* Mg₈Ir₂Bi intermetallic (Cm, monoclinic): r²SCAN formation energy -0.23 eV/atom